Calculated properties

Task: estimate the r2SCAN+rVV10 result for Ni4 Sb1 Te7 V4 [Pm].
Answer: conventional cell volume (16 atoms) 346.2 Å³